First-principles data

Crystal	Symmetry	Theory	C_abs/V of a small sphere in water (400–700 nm) [μm²/μm³]	C_abs/V of a small sphere in water (700–1350 nm) [μm²/μm³]
Au8Al2Sn	C2/m	r²SCAN	13	2.9